First-principles data

Ta$_{3}$W$_{2}$B$_{12}$ (R$\bar{3}$m) | r²SCAN | cell volume V (hexagonal axes, 51 atoms): 450.8 Å³
MgLaYO4 (I4mm) | SevenNet-0 (machine-learned potential) | volume of the conventional unit cell: 183.9 Å³ | number of formula units Z: 2
PdSeO$_{4}$ (C2/c) | PET-OMat-S (machine-learned potential) | unit cell volume (24 atoms): 408.5 Å³
Cs$_{2}$AgAcI$_{6}$ (P$\bar{3}$m1) | r2SCAN+rVV10 | unit cell volume: 452.9 Å³ | number of formula units Z: 1 | volume per atom: 45.29 Å³
CuAl$_{3}$ (I4/mmm) | PBEsol | conventional cell volume: 118.1 Å³ | number of formula units Z: 2
TiSi$_{2}$O$_{6}$ (C222) | PW91 | conventional cell volume: 287.6 Å³ | number of formula units Z: 2 | volume per atom: 15.98 Å³
Al4PAsSb2 (R3m) | PBEsol | unit cell volume (hexagonal axes): 605.7 Å³ | number of formula units Z: 3
Ti$_{7}$Ni$_{4}$SiB$_{12}$ (Pmmm) | r²SCAN | conventional cell volume (24 atoms): 223.0 Å³ | volume per atom: 9.290 Å³
Sn$_{4}$CGe$_{3}$ (P3m1) | PET-OMAD-S (machine-learned potential) | unit-cell volume: 199.6 Å³ | number of atoms in the cell: 8
AgGaOTe (R3m) | LDA | unit cell volume (hexagonal axes, 12 atoms): 213.8 Å³
WTe2 (Pmn21) | r2SCAN+rVV10 | volume of the conventional unit cell (Z = 4): 316.0 Å³ | volume per atom: 26.33 Å³
Pd$_{3}$TeSe$_{5}$ (R3) | PBEsol | cell volume V (hexagonal axes, Z = 3): 540.0 Å³
Ni$_{9}$AuSi$_{2}$ (P4/mmm) | SevenNet-l3i5 (machine-learned potential) | unit cell volume: 136.7 Å³ | number of atoms in the cell: 12
ZrSnSe4 (Pmn21) | rVV10 | unit cell volume (Z = 2): 323.6 Å³
Pb2HfTiO6 (P4mm) | PBEsol | cell volume V (10 atoms): 131.8 Å³
TaWCr$_{2}$P$_{4}$ (Amm2) | AM05 | unit cell volume (16 atoms): 213.5 Å³